Task: estimate the r2SCAN+rVV10 result for LiS4V2 (#216).
Answer: magnetic moment 3.00 μB/formula unit

Task: estimate the PBE result for Ni2ScSi2 (#139).
Answer: total magnetic moment 0.00 μB/formula unit

Q: What does HSE06 give for sulvanite-type copper tantalum telluride?
A: The total spin moment is 0.00 μB per formula unit.

Task: estimate the HSE06 result for CeO4Th (#65).
Answer: net moment per formula unit 0.00 μB

Task: estimate the r2SCAN result for AuGaZr2 (#123).
Answer: magnetic moment 0.45 μB per formula unit

Task: estimate the r2SCAN+rVV10 result for NaPSn (#14).
Answer: magnetic moment 0.00 μB/formula unit

Task: estimate the PBE result for Au4CsSn3 (#123).
Answer: net magnetic moment 0.00 μB per formula unit

Q: What does r2SCAN+rVV10 give for Zr4AsTe5 (C2/m)?
A: The net moment is 0.00 μB/formula unit.

Q: What does r2SCAN+rVV10 give for CdI2-type iron(II) iodide (remark: in its own antiferromagnetic order)?
A: The magnetic moment is 0.00 μB per formula unit.

Task: estimate the r2SCAN result for alpha-zirconium phosphite.
Answer: total spin moment per formula unit 0.00 μB

Task: estimate the r2SCAN+rVV10 result for As24Ga31Sb8W (#160) (remark: the magnetic order is undecided).
Answer: total spin moment 0.00 μB/formula unit

Q: What does r2SCAN give for NbSb3O7 (C2221)?
A: The total spin moment is 0.00 μB/formula unit.